Computed values

Task: estimate the DFT (r2SCAN) result for Zr2ZnP [P21/m].
Answer: ε_2 at 0.5 eV excluding the intraband (Drude) term 33, ε_2 at 0.75 eV excluding the intraband (Drude) term 28, ε_2 at 1 eV excluding the intraband (Drude) term 22, ε_2 at 1.25 eV excluding the intraband (Drude) term 23, ε_2 at 1.5 eV excluding the intraband (Drude) term 21 and ε_2 at 2 eV excluding the intraband (Drude) term 16

Q: What does hybrid DFT (HSE06) give for an arsenic-on-aluminum antisite (AsAl) in ordered Ga0.25Al0.75As [P-43m]?
A: The (+2/+1) thermodynamic transition level above the valence band edge is 0.74 eV, the (+2/+1) thermodynamic transition level below the conduction band edge is 1.16 eV, the (+1/0) thermodynamic transition level above the valence band edge is 1.16 eV and the (+1/0) thermodynamic transition level below the conduction band edge is 0.74 eV.

Q: What does hybrid DFT (HSE06) give for Ti vacancy in anatase TiO2 [I41/amd] (remark: shallow levels aren't counted)?
A: The minimum stable charge is -4 e.

Task: estimate the r²SCAN+rVV10 result for BaInCl3 [P2_1/m].
Answer: ΔE(VB1–VB2) 0.12 eV

Task: estimate the DFT (r2SCAN) result for Ca2RuIr3Ge4 [P-4m2].
Answer: 4p-projected electron count per Ge site in the occupied bands 2.9 and barycentre of the filled part of the Ge 4p band referenced to the Fermi energy -3.94 eV

Task: estimate the HSE06 + spin-orbit coupling result for free holes in SrZrF6 [Cmme].
Answer: thermopower at 900 K for a doping level of 1e+18 cm⁻³ 840 uV/K, thermopower at 900 K for a doping level of 1e+19 cm⁻³ 642 uV/K, thermopower at 900 K for a doping level of 1e+20 cm⁻³ 444 uV/K and thermopower at 900 K for a doping level of 1e+21 cm⁻³ 248 uV/K

Task: estimate the SevenNet-0 (machine-learned potential) result for La3SnO [Pm-3m] (under biaxial strain of +1.6% in the (001) plane).
Answer: E_strained − E_unstrained 3.435 meV atom⁻¹ and average in-plane stress (tensile positive) 1.326 GPa

Task: estimate the DFT (r2SCAN) result for Ruddlesden–Popper Li2SrNb2O7 [I4/mmm].
Answer: electric field gradient V_zz at Li 0.22 ×10²¹ V/m², asymmetry parameter of the electric field gradient at Li 0.00, magnitude of e²qQ/h at the Li site 0.213 MHz, highest ν_NQR(Li) 0.107 MHz, electric field gradient V_zz at Sr 0.35 ×10²¹ V/m² and asymmetry parameter of the electric field gradient at Sr 0.00

Task: estimate the DFT (r2SCAN) result for CaAu2Bi [Fm-3m].
Answer: unscreened intraband plasma energy 6.29 eV, first (lowest) plasmon energy 11.90 eV, −Re(ε)/Im(ε) at a wavelength of 633 nm 0.79, solar absorptance α_s (opaque) 32 %, fraction of daylight transmitted by a 10-nm-thick film 31 % and mean imaginary dielectric constant ε₂ due to interband transitions at wavelengths of 800 to 2500 nm 29

Task: estimate the hybrid DFT (HSE06) result for BP4S3Br3 [P2_1/m].
Answer: calculated E_g 3.51 eV

Q: What does r²SCAN+rVV10 give for amorphous Si0.62B0.28Ca0.1O0.573N0.791 (remark: a learned potential made the glass)?
A: The constant-volume specific heat (harmonic approximation, 500 K) is 1.00 J g⁻¹ K⁻¹ and the constant-volume specific heat (harmonic approximation, 600 K) is 1.08 J g⁻¹ K⁻¹.

Task: estimate the DFT (r2SCAN) result for Nb2NiGa3 [P63/mmc] (remark: metallic, and in good metals electrons carry most of the heat).
Answer: Pugh ratio (K/G) 1.64, longitudinal sound velocity 6.11 km s⁻¹, speed of sound (transverse waves) 3.55 km s⁻¹, average sound velocity 3.94 km s⁻¹, T_Debye 480 K and minimum lattice thermal conductivity κ_min 1.2 W m⁻¹ K⁻¹

Task: estimate the r²SCAN+U+rVV10 result for Mg3CrBr8 [C2/m].
Answer: avg. Bader vol. (Mg) 5.9 Å3, avg. Bader vol. (Cr) 12.2 Å3 and avg. Bader vol. (Br) 35.9 Å3

Q: What does DFT (r2SCAN) give for BaSr2F6 [I4/mmm]?
A: The calculated E_g is 7.26 eV.

Task: estimate the DFT (r2SCAN) result for Hf2TiNi3PdAs4 [Pm].
Answer: 4d-projected electron count per Pd site in the occupied bands 9.1, barycentre of the filled part of the Pd 4d band referenced to the Fermi energy -3.99 eV, 4s-projected electron count per As site in the occupied bands 1.5, barycentre of the filled part of the As 4s band referenced to the Fermi energy -12.28 eV, 4p-projected electron count per As site in the occupied bands 3.8 and barycentre of the filled part of the As 4p band referenced to the Fermi energy -4.47 eV

Q: What does r²SCAN+rVV10 give for SrCd2Sb2 [P-3m1]?
A: The shear modulus is 21 GPa and the tensile modulus is 55 GPa.